* C4H4N2NiO10V4 (Cmcm): r2SCAN+rVV10 b-axis electron effective mass 2.3 m₀, electron m* (∥ c) 4.3 m₀
* two-layer pseudowollastonite (monocalcium silicate) (C2/c, monoclinic): r2SCAN effective electron mass at 5° to the a direction 0.49 m₀, b-axis electron effective mass 0.49 m₀, electron effective mass at 5° from the normal to the ab plane 0.50 m₀
* triclinic Cr3 Fe2 O12 (P-1, triclinic): r2SCAN+U effective electron mass at 5° to the a direction 11 m₀, electron effective mass at 8° from the normal to the ab plane 22 m₀, electron effective mass at 14° from the b axis 46 m₀
* tetragonal Ba1 F1 Sb1 Se2 (P4/nmm, tetragonal): r2SCAN+rVV10 electron mass m* in the basal (ab) plane 0.067 m₀, electron m* (∥ c) 12 m₀
* monoclinic F5 Mo1 Sn1 (C2/c, monoclinic): r2SCAN+U electron m* (∥ c) 0.82 m₀, m$_e$* (⊥ bc) 0.89 m₀, b-axis electron effective mass 0.90 m₀
* orthorhombic Li2 O6 Ru1 Te1 (Pnn2, orthorhombic): r2SCAN b-axis electron effective mass 2.5 m₀, electron m* (∥ c) 4.7 m₀, electron mass parallel to the a-axis 12 m₀
* monoclinic Ba1 O6 P2 Rb2 (C2/m, monoclinic): r2SCAN m$_e$* (⊥ bc) 0.53 m₀, b-axis electron effective mass 0.65 m₀, electron m* (∥ c) 1.2 m₀
* melilite-type Ba$_2$MgGe$_2$O$_7$: r2SCAN electron mass m* in the basal (ab) plane 0.42 m₀, electron m* (∥ c) 0.45 m₀